Calculated properties

Within revPBE+D3(BJ), Ga2Al3As5 (space group I-4m2) is found to have a computed band-gap energy of 1.3 eV.
BiCrTeO6 (space group P-31c) was studied in DFT (PBE), where its average volume per atom equals 13 Å³/atom.
Within r2SCAN meta-GGA, intermetallic VCr (space group #65) is found to have an average volume per atom of 13 Å³/atom.
Within r2SCAN meta-GGA, KIn(CO<sub>3</sub>)<sub>2</sub> (space group #60) is found to have an average volume per atom of 13 Å³/atom.
Within r2SCAN meta-GGA, CsCrSbO6 (space group Pmma) is found to have an average volume per atom of 18 Å³/atom.
Within DFT (PBE), beryllium fluoride (space group #122) is found to have a density ρ of 1.89 g/cc, an energy above the convex hull of competing phases of -1926 meV per atom and an E<sub>coh</sub> per atom of 5.27 eV per atom. When BeF2 (amorphous, glass) is measured, the density is 1.982 g/cm³. When BeF2 (phase not stated) is measured, the cohesive energy is 5.13 eV per atom (heats of formation).
smithsonite (zinc carbonate) was studied in HSE06@PBE, where its computed band-gap energy equals 5.9 eV.
filled skutterudite CeFe4P12 (space group No. 204) was studied in r2SCAN meta-GGA, where its shear modulus equals 145.4 GPa and its Young's modulus E equals 339 GPa.
Cs<sub>3</sub>Au<sub>3</sub>SbP (space group #160) was studied in HSE06 hybrid DFT, where its computed minimum direct band gap equals 1.81 eV and its density ρ equals 6.52 g/cc.
Within r2SCAN+rVV10, Cu<sub>2</sub>SiSe<sub>3</sub> (space group #9) is found to have a density ρ of 5.32 g/cc, an energy above the convex hull of competing phases of 17 meV per atom and an E<sub>coh</sub> per atom of 3.87 eV per atom. In the lab, it shows a density of 5.237 g/cm³ (β, monoclinic, X-ray density).
lead dysprosium niobium oxide (Pb<sub>2</sub>DyNbO<sub>6</sub>) (space group #146) was studied in r2SCAN, an upper bound, where its E<sub>nonpolar</sub> − E<sub>polar</sub> equals 13.9 meV per atom and its polarization switching barrier equals 13.9 meV per atom.
Within PBE+U linear response, Monte Carlo, NaV2Br6 (space group Fdd2) (transition: Curie) is found to have a Curie temperature from linear response of 48 K.
Within MACE-MPA-0 (machine-learned potential), the (010) surface of gold indium antimonide (Au<sub>3</sub>In<sub>2</sub>Sb) (space group #12) (d<sub>slab</sub> = 10.5 Å) is found to have a surface energy per unit area of 0.2 J m-2.
Within r2SCAN+rVV10, magnesium zinc tantalum oxide (Mg<sub>2</sub>Zn<sub>2</sub>Ta<sub>2</sub>O<sub>9</sub>) (space group #165) is found to have a computed band-gap energy of 4.2 eV.
calcium silver bismuth sulfide (Ca<sub>2</sub>AgBiS<sub>4</sub>) (space group #13) was studied in r2SCAN meta-GGA, where its density ρ equals 4.78 g/cc and its E<sub>coh</sub> per atom equals 4.03 eV per atom.
Zr2SiTe2 (space group R-3m) was studied in r2SCAN meta-GGA, where its electrical resistivity due to phonon scattering at 300 K along the least resistive direction equals 20.13 micro-ohm cm, its electrical resistivity anisotropy ratio (max/min) equals 3.41, its phonon contribution to the resistivity at 77 K (Ziman formula, r2SCAN meta-GGA) equals 3.98 micro-ohm cm, its temperature coefficient of resistivity (TCR) due to electron-phonon scattering at 300 K, calculated with r2SCAN equals 0.37 % per K, its Drude momentum relaxation time at T = 300 K calculated with r²SCAN equals 14.6 fs and its unscreened plasma frequency ω<sub>p</sub> from the r²SCAN functional equals 3.57 eV.
elpasolite Rb2NaAlF6 (space group Fm-3m) was studied in r2SCAN meta-GGA, where its density ρ equals 3.94 g/cc, its energy above the convex hull of competing phases equals -46 meV per atom and its E<sub>coh</sub> per atom equals 4.60 eV per atom.
KPt<sub>4</sub>BAs<sub>2</sub> (space group #123) was studied in r2SCAN meta-GGA, where its density ρ equals 10.84 g/cc, its E<sub>coh</sub> per atom equals 4.81 eV per atom and its D(E<sub>F</sub>) equals 0.24 per eV per atom.
Within PBE0@PBE, ordered In<sub>0.5</sub>Al<sub>0.5</sub>Sb (space group #156) is found to have a computed band-gap energy of 1.8 eV.
Within HSE06 hybrid DFT, zinc hafnium tantalum oxide (Zn<sub>2</sub>Hf<sub>3</sub>Ta<sub>2</sub>O<sub>13</sub>) (space group #1) is found to have a ΔE<sub>f</sub> of -2.9 eV per atom.
bismuth oxyselenide (space group #164) was studied in r2SCAN+D4, where its computed band-gap energy equals 1.7 eV.
Within vdW-DF3-opt2, BaSn2As2 (space group R-3m) is found to have a net spin moment of 0.0 Bohr magnetons per atom.
Within r2SCAN meta-GGA, intermetallic LaAuBi<sub>2</sub> (space group #129) is found to have a net spin moment of 0.0 Bohr magnetons per atom.
Within PET-OMAD-S (machine-learned potential), intermetallic TaMo<sub>3</sub> (space group #225) is found to have a Voigt–Reuss–Hill shear modulus of 84.35 GPa, a VRH Young's modulus of 226.7 GPa, a maximum zone-centre phonon frequency ω<sub>max</sub> of the modelled cell of 223.9 cm-1, a mixing energy relative to Mo and Ta in the Im-3m structure of -103.5 meV per atom, a Poisson's ratio ν<sub>H</sub> in the Hill approximation of 0.344 and a longitudinal sound speed in the polycrystalline material of 5.362 km s⁻¹.